Within PBE+U, YNiSn2O7 (Cmme) (remark: another spin order may be lower) is found to have a total magnetic moment per formula unit of 1.00 μB.
Within r2SCAN+rVV10, MoNaO2 (P-1) is found to have a magnetic moment of 0.00 μB/formula unit.
Co4Fe5Mn (P4/mmm) was studied in DFT-LDA (remark: another spin order may be lower), where its total spin moment equals 19.81 μB/formula unit.
Ni5Sc (P6/mmm) was studied in DFT-LDA, where its total spin moment equals 1.54 μB per formula unit.
Fe2Pt (Fd-3m) was studied in PBEsol+SOC, where its total magnetic moment equals 4.93 μB per formula unit.
Within MS2, manganese sulfate (Cmcm) (remark: in its own antiferromagnetic order) is found to have a total spin moment per formula unit of 0.00 μB.
Within PBEsol+SOC, Cu2FeNi (I-4m2) (remark: another spin order may be lower) is found to have a net magnetic moment of 3.38 μB per formula unit.
OsPZr (P-62m) was studied in r2SCAN+rVV10, where its total magnetic moment per formula unit equals 0.00 μB.